DFT results

hybrid DFT (HSE06) predicts that In₃Al₅Pt₆Si [R3] has a volume of the unit cell (hexagonal axes, 45 atoms) of 770.9 Å³ and a volume per atom of 17.13 Å³. DFT (r2SCAN) predicts that HgMg₃S₄ [P4̄3m] has a volume of the unit cell of 187.1 Å³, a number of formula units Z of 1 and a volume per atom of 23.38 Å³. DFT (r2SCAN) predicts that Zr2TiN2 [C2/m] has a volume of the unit cell of 270.0 Å³, a number of formula units Z of 4 and a volume per atom of 13.50 Å³. PET-MAD-S 1.6 (machine-learned potential) predicts that PbCa₃F₈ [P4/mmm] has a volume of the unit cell of 173.3 Å³ and a number of formula units Z of 1. PET-OMat-S (machine-learned potential) predicts that MnCoNi6 [R-3m] has a volume of the unit cell (hexagonal axes) of 268.0 Å³, a number of formula units Z of 3 and a volume per atom of 11.17 Å³. DFT (r2SCAN) predicts that AlIn₂As₂Sb [I4̄m2] has a volume of the unit cell of 341.6 Å³ and a number of formula units Z of 2. DFT (r2SCAN) gives Pd₂MgRb₂O₆ [C2/m] a volume of the unit cell (Z = 2) of 315.9 Å³ and a volume per atom of 14.36 Å³. HSEsol gives WPb₂CaO₆ [C2/m] a volume of the unit cell (20 atoms) of 276.6 Å³ and a volume per atom of 13.83 Å³. DFT (LDA) predicts that BN [P6̄m2] has a volume of the unit cell of 34.61 Å³, a number of atoms in the cell of 4 and a volume per atom of 8.652 Å³. DFT (r2SCAN) gives V₃₆Lu₆C₃₅ [C2/m] a volume of the unit cell (Z = 2) of 1609 Å³ and a volume per atom of 10.45 Å³. GFN1-xTB (tight binding) gives Ga₃AlP₄ [P4̄3m] a volume of the unit cell of 177.7 Å³ and a number of formula units Z of 1. r2SCAN+U predicts that Cu₇BiO₁₂ [Im3̄] has a volume of the unit cell (Z = 2) of 386.4 Å³. SCAN predicts that cubic ScN has a volume of the unit cell (8 atoms) of 90.65 Å³ and a volume per atom of 11.33 Å³. PET-OMAD-S (machine-learned potential) gives IrRu₃Hf₄ [I4/mmm] a volume of the unit cell (16 atoms) of 266.5 Å³. DFT-PBE gives SnSi₃ [P4̄m2] a volume of the unit cell (4 atoms) of 95.57 Å³. DFT (r2SCAN) gives Ru₃Ta [Pm3̄m] a volume of the unit cell of 58.04 Å³, a number of atoms in the cell of 4 and a volume per atom of 14.51 Å³.